HSE06 run on orthorhombic In₄AsSb₃ [Amm2, no. 38] (remark: doubtful: it includes the strain energy of another functional's geometry) finished: energy relative to the I-42m order = 6.507 meV/atom